Zr2SSe3 [P3m1, trigonal]
functional: GFN1-xTB (tight binding)
remark: doubtful: it relaxed to a cell whose proportions differ from the given one's by over 8%
unit cell volume: 142.2 Å³
number of atoms in the cell: 6
volume per atom: 23.70 Å³

Zr3TiO8 [I-42m, tetragonal]
functional: PBEsol
unit cell volume (24 atoms): 262.2 Å³

ScRh2In [Fm-3m, cubic]
functional: PBEsol
unit cell volume: 256.4 Å³
number of formula units Z: 4
volume per atom: 16.02 Å³

GaAlAs2 [Cm, monoclinic]
functional: PBEsol
unit cell volume: 367.8 Å³
number of formula units Z: 4
volume per atom: 22.99 Å³

TiGeSi2O8 [Immm, orthorhombic]
functional: rigid-ion Morse (force field)
unit cell volume (24 atoms): 218.8 Å³
volume per atom: 9.117 Å³

WMoS4 [Amm2, orthorhombic]
functional: optB88-vdW
unit cell volume (12 atoms): 222.0 Å³

Hf6GeSb2 [P-62m]
functional: r2SCAN
unit cell volume: 188.7 Å³
number of formula units Z: 1
volume per atom: 20.97 Å³

TeS2 [C2, monoclinic]
functional: r2SCAN+D3(BJ)
remark: doubtful: it relaxed to a cell whose proportions differ from the given one's by over 8%
unit cell volume: 162.5 Å³
number of formula units Z: 2

Mg4SeTe3 [P-4m2, tetragonal]
functional: PBE+D3
unit cell volume (8 atoms): 255.8 Å³

LaTaCuSi [C2/m]
functional: r2SCAN
unit cell volume: 314.9 Å³
number of atoms in the cell: 16

In2ZnSnO4 [P-3m1, trigonal]
functional: PBE
unit cell volume (8 atoms): 134.7 Å³

K2LiMnF6 [Fm-3m, cubic]
functional: MACE-MPA-0 (machine-learned potential)
unit cell volume: 555.0 Å³
number of formula units Z: 4
volume per atom: 13.88 Å³

Au4AgIn [C2/m]
functional: HSE06
unit cell volume: 217.9 Å³
number of formula units Z: 2

CdHgSeTe [R3m]
functional: r2SCAN+rVV10
unit cell volume (hexagonal axes): 380.3 Å³
number of atoms in the cell: 12
volume per atom: 31.69 Å³

Sr2OsRhO6 [R-3]
functional: CHGNet 0.3.0 (machine-learned potential)
unit cell volume (hexagonal axes): 380.3 Å³
number of formula units Z: 3

SnPt3Te8 [C2/m, monoclinic]
functional: optB88-vdW
unit cell volume (Z = 2): 684.9 Å³
volume per atom: 28.54 Å³